Q: What does r2SCAN+rVV10 give for Ag2 As1 Bi1 Te4 (P2/m)?
A: The convex hull distance ΔE_hull is 43 meV atom⁻¹, the cohesive energy Ec is 2.82 eV per atom, the DOS at EF is 0.18 per eV per atom, the band value of the electronic specific heat coefficient is 3.28 mJ/(mol K²), the D_calc is 7.71 g/cm^3 and the DFT+SOC formation energy is -0.048 eV per atom.

Task: estimate the r²SCAN result for ordered Ta1.5Nb1.5Sn (Pmm2).
Answer: convex hull distance ΔE_hull 2 meV atom⁻¹, cohesive energy Ec 6.37 eV per atom, DOS at EF 1.13 per eV per atom, band value of the electronic specific heat coefficient 10.68 mJ/(mol K²), D_calc 11.82 g/cm^3 and DFT+SOC formation energy -0.162 eV per atom

Task: estimate the r²SCAN result for PdPt4B (C2/c).
Answer: convex hull distance ΔE_hull 22 meV atom⁻¹, cohesive energy Ec 5.66 eV per atom, DOS at EF 0.67 per eV per atom, band value of the electronic specific heat coefficient 9.42 mJ/(mol K²), D_calc 17.24 g/cm^3 and DFT+SOC formation energy -0.133 eV per atom

Task: estimate the r²SCAN result for Pd1 Rh5 V3 (P6_3/mcm).
Answer: convex hull distance ΔE_hull 61 meV atom⁻¹, cohesive energy Ec 5.39 eV per atom, DOS at EF 0.84 per eV per atom, band value of the electronic specific heat coefficient 17.91 mJ/(mol K²) and D_calc 10.37 g/cm^3

Task: estimate the r²SCAN result for Sr3In3Ga8 (Immm).
Answer: convex hull distance ΔE_hull 61 meV atom⁻¹, cohesive energy Ec 2.94 eV per atom, DOS at EF 0.31 per eV per atom, band value of the electronic specific heat coefficient 10.1 mJ/(mol K²) and D_calc 5.99 g/cm^3

Q: What does r²SCAN give for Mg1 N3 Zr2 (Pnma)?
A: The convex hull distance ΔE_hull is 5 meV atom⁻¹, the cohesive energy Ec is 6.32 eV per atom, the DOS at EF is 0.16 per eV per atom, the band value of the electronic specific heat coefficient is 2.28 mJ/(mol K²) and the D_calc is 5.95 g/cm^3.

Task: estimate the r2SCAN+rVV10 result for As2 Pt1 Sr2 (C2/m).
Answer: convex hull distance ΔE_hull 44 meV atom⁻¹, cohesive energy Ec 4.39 eV per atom, DOS at EF 0.34 per eV per atom, band value of the electronic specific heat coefficient 3.95 mJ/(mol K²), D_calc 6.78 g/cm^3 and DFT+SOC formation energy -1.154 eV per atom

Task: estimate the r²SCAN result for Ba2 In1 Pt2 (Immm).
Answer: convex hull distance ΔE_hull 63 meV atom⁻¹, cohesive energy Ec 4.36 eV per atom, DOS at EF 0.58 per eV per atom, band value of the electronic specific heat coefficient 6.80 mJ/(mol K²), D_calc 9.33 g/cm^3 and DFT+SOC formation energy -0.754 eV per atom

Q: What does r²SCAN give for LaB2C2 (I4/mcm)?
A: The convex hull distance ΔE_hull is 0.0 meV atom⁻¹, the cohesive energy Ec is 6.83 eV per atom, the DOS at EF is 0.16 per eV per atom, the band value of the electronic specific heat coefficient is 1.85 mJ/(mol K²) and the D_calc is 5.27 g/cm^3.

Task: estimate the r²SCAN result for Y5Cu3 (P-1).
Answer: convex hull distance ΔE_hull 50 meV atom⁻¹, cohesive energy Ec 4.17 eV per atom, DOS at EF 0.99 per eV per atom, band value of the electronic specific heat coefficient 18.72 mJ/(mol K²) and D_calc 5.27 g/cm^3

Task: estimate the r2SCAN+rVV10 result for Sr3AlO (Pm-3m).
Answer: convex hull distance ΔE_hull 14 meV atom⁻¹, cohesive energy Ec 3.79 eV per atom, DOS at EF 0.39 per eV per atom, band value of the electronic specific heat coefficient 4.65 mJ/(mol K²) and D_calc 3.72 g/cm^3

Task: estimate the r²SCAN result for Sr1 Zn4 (I4/mmm).
Answer: convex hull distance ΔE_hull 18 meV atom⁻¹, cohesive energy Ec 1.78 eV per atom, DOS at EF 0.48 per eV per atom, band value of the electronic specific heat coefficient 5.65 mJ/(mol K²) and D_calc 5.79 g/cm^3

Task: estimate the r²SCAN result for CaScAs (I4/mmm).
Answer: convex hull distance ΔE_hull 14 meV atom⁻¹, cohesive energy Ec 4.12 eV per atom, DOS at EF 0.47 per eV per atom, band value of the electronic specific heat coefficient 3.33 mJ/(mol K²) and D_calc 3.72 g/cm^3

Q: What does r²SCAN give for Al2 Ca3 Ge3 (Cmcm)?
A: The convex hull distance ΔE_hull is 53 meV atom⁻¹, the cohesive energy Ec is 3.71 eV per atom, the DOS at EF is 0.05 per eV per atom, the band value of the electronic specific heat coefficient is 1.04 mJ/(mol K²) and the D_calc is 3.57 g/cm^3.

Q: What does r²SCAN give for ZrOsP (Pnma)?
A: The convex hull distance ΔE_hull is 11 meV atom⁻¹, the cohesive energy Ec is 6.76 eV per atom, the DOS at EF is 0.53 per eV per atom, the band value of the electronic specific heat coefficient is 3.75 mJ/(mol K²), the D_calc is 11.25 g/cm^3 and the DFT+SOC formation energy is -1.016 eV per atom.

Task: estimate the r²SCAN result for Mg1 Nb4 Rh5 (P4/mmm).
Answer: convex hull distance ΔE_hull 34 meV atom⁻¹, cohesive energy Ec 5.93 eV per atom, DOS at EF 0.79 per eV per atom, band value of the electronic specific heat coefficient 18.7 mJ/(mol K²) and D_calc 9.76 g/cm^3